Calculated properties

MgZnO2 [P-4m2, No. 115] was studied in RPBE+D3, where its theoretical band gap equals 2.08 eV. In experiments on Mg0.5Zn0.5O (alloy), the band gap is 4.5 eV (film, metastable solid solution).
Within PBEsol, InAlN2 [P3m1, No. 156] (biaxial ε∥ = -0.8%, (0001) plane) is found to have an elastic constant C33 of 348.9 GPa, an elastic constant C44 of 60.39 GPa, an energy relative to the unstrained cell of 1.699 meV/atom, a mean in-plane stress, positive in tension of -2.605 GPa, a Poisson's ratio (Hill average) of 0.304 and a longitudinal speed of sound in a polycrystal of 6.997 km/s.
LiScP2O7 [C2] was studied in r2SCAN, where its strongest infrared line between 770 and 1250 cm⁻¹ equals 1073 cm⁻¹, its share of the strongest infrared line between 770 and 1250 cm⁻¹ in the strength of all equals 21 %, its strength of the strongest infrared line between 770 and 1250 cm⁻¹ equals 2109 km/mol per formula unit and its strength per volume of all the infrared lines between 770 and 1250 cm⁻¹ equals 49.84 km/mol per Å³.
AuCu3-type ScIn3(111) surface (7.7 Å thin film) was studied in PBEsol (remark: doubtful), where its density of states within about 0.2 eV of the Fermi level equals 0.673 states/eV per atom.